Simulation summary

[DFT (r2SCAN)] Ba2MnS3 in Pnma, neutral interstitial H, 48-atom cell (remark: not the ground state): largest atomic shift in the host crystal = 0.158 Å
[DFT (r2SCAN)] TiO2 in Pna2_1, on the lattice of GeO2: lowest optical phonon frequency at Γ (imaginary shown as negative) = 58.46 cm-1
[DFT (r2SCAN)] MgWNi14 in P4/mmm: Bader partial charge averaged over Mg sites = 1.60 e, Bader partial charge averaged over W sites = 0.76 e, Bader partial charge averaged over Ni sites = -0.17 e
[r²SCAN+rVV10] Hg2SbBr in Pmma: cell volume per atom = 32.1 Å³ per atom
[r²SCAN with HSE06 band edges] orthoenstatite-type MgGeO3, substitutional Li impurity at the Mg site, site 8c at 0.16 0.12 0.51, in the growth that favours it most (remark: further charges may be stable): formation energy for E_F in the middle of the band gap = 0.87 eV
[PBEsol+DMFT at 600 K with a fixed double counting] Cr5CoGa3 in I4mm, double counting: fixed, bands: pbesol, kelvin: 600: magnetic-ion character at the poorer band edge in DMFT, set to 0 if gapless or if a wide band determines the gap = 0.00 %
[r²SCAN+rVV10] Ge3Te2Se(10-10) surface in P3m1, outermost layer GeSe, subsurface GeTe, from the bulk band edges: VBM depth below vacuum = 4.77 eV
[SevenNet-0 (machine-learned potential)] Pd9CdIn2 in P-3m1: lowest optical phonon frequency at Γ (imaginary shown as negative) = 57.29 cm-1